First-principles data

Task: estimate the r2SCAN shifted to the HSE06 gap + SOC result for monoclinic Ba1 Bi1 Li1 Se3 [P21/m, #11].
Answer: static index of refraction (electronic only) 2.97, ε∞ 8.85, RI at 589 nm 3.70, long-wavelength refractive-index anisotropy 0.183, birefringence at 589 nm 0.469 and E_onset (direct absorption, α = 1/μm) 1.56 eV

Task: estimate the r2SCAN+rVV10 shifted to the HSE06 gap result for cubic Br6 Cs2 Na1 Tl1 [Fm-3m, #225].
Answer: static index of refraction (electronic only) 1.90, ε∞ 3.62, RI at 589 nm 2.05, E_onset (direct absorption, α = 1/μm) 2.29 eV, calculated absorption edge offset above Eg 0.35 eV and E_onset (direct absorption, α = 10/μm) 3.13 eV

Q: What does r2SCAN shifted to the HSE06 gap give for PrNdZn2Sb2O2 [P4mm]?
A: The static index of refraction (electronic only) is 3.20, the ε∞ is 10.3, the RI at 589 nm is 3.73, the long-wavelength refractive-index anisotropy is 0.168, the birefringence at 589 nm is 0.347 and the E_onset (direct absorption, α = 1/μm) is 2.62 eV.

Task: estimate the r2SCAN+U shifted to the HSE06 gap result for orthorhombic Br2 Cl2 Li2 V1 [Cmmm, #65].
Answer: static index of refraction (electronic only) 1.81, ε∞ 3.27, RI at 589 nm 1.84, long-wavelength refractive-index anisotropy 0.034, birefringence at 589 nm 0.040 and Abbe number 40